Calculated properties

| compound | space group | functional | result |
|---|---|---|---|
| rhombohedral Sn2Rb2O3 | R-3m, rhombohedral | PBEsol | volume of the conventional unit cell (hexagonal axes) 481.3 Å³; number of atoms in the cell 21 |
| tetragonal AgFe8 | I4/mmm, tetragonal | PBEsol | unit cell volume (Z = 2) 212.1 Å³ |
| monoclinic IrRb4O4 | C2/m, monoclinic | HSE06 | unit cell volume (Z = 2) 394.5 Å³ |
| ScRh2NiB | P4/mmm | LDA | volume of the unit cell 62.43 Å³; number of formula units Z 1 |
| monoclinic PdMoS4 | P21/c, monoclinic | HSE06 | unit-cell volume (Z = 2) 197.4 Å³ |
| β-CuCl | - | PBE | unit cell volume 79.90 Å³; number of formula units Z 2; volume per atom 19.97 Å³ |
| monoclinic Ni3CuNa4O8 | C2/m, monoclinic | r2SCAN+U | cell volume V 315.5 Å³; number of formula units Z 2 |
| theta-Al2Cu | - | LAK | cell volume V (Z = 4) 175.7 Å³ |
| cubic ScF3 | Pm-3m, cubic | r2SCAN+rVV10 | conventional cell volume 65.08 Å³; number of atoms in the cell 4 |
| monoclinic Ti3Li4O8 | C2, monoclinic | r²SCAN | volume of the unit cell 281.7 Å³; number of formula units Z 2 |
| hexagonal Gd2O3 | P-3m1, trigonal | PBEsol | unit cell volume 69.38 Å³; number of formula units Z 1 |
| AgVS2 | C2/m | r²SCAN | unit cell volume 154.0 Å³; number of formula units Z 2 |
| rhombohedral Cr2S3 | R-3, rhombohedral | CHGNet 0.3.0 (machine-learned potential) | cell volume (hexagonal axes, 30 atoms) 525.2 Å³ |
| TeSe | P4/mmm | PET-OMat-S (machine-learned potential) | volume of the unit cell (Z = 1) 55.55 Å³ |
| MnFe4Co5 | P4/mmm | r²SCAN | unit cell volume 115.1 Å³; number of atoms in the cell 10; volume per atom 11.51 Å³ |
| hexagonal AgZn3 | P-6m2, hexagonal | HSE06 | unit cell volume 62.49 Å³; number of atoms in the cell 4; volume per atom 15.62 Å³ |
| tetragonal ZnHgSe2 | P-4m2, tetragonal | PBEsol | unit cell volume 102.0 Å³; number of atoms in the cell 4; volume per atom 25.51 Å³ |
| trigonal Ag4Cs7 | P3, trigonal | r²SCAN | cell volume 2465 Å³; number of formula units Z 3 |
| TaSbO5 | Cmcm | revPBE | cell volume V (Z = 4) 400.5 Å³ |
| monoclinic ZnSr2GeN | P21/m, monoclinic | r²SCAN | conventional cell volume 232.5 Å³; number of formula units Z 2 |
| monoclinic Cu5Ni | C2/m, monoclinic | r²SCAN | cell volume 134.7 Å³; number of atoms in the cell 12 |
| rhombohedral Co3RuGeSi3 | R3, rhombohedral | MACE-MPA-0 (machine-learned potential) | unit-cell volume (hexagonal axes, Z = 3) 283.0 Å³ |
| trigonal IrPtCaO6 | P-31c, trigonal | r²SCAN | unit cell volume (Z = 2) 232.4 Å³; volume per atom 12.91 Å³ |
| tetragonal Na2GeMoN4 | I-4, tetragonal | PET-OMat-S+D3(BJ) (machine-learned potential) | unit cell volume 224.6 Å³; number of formula units Z 2 |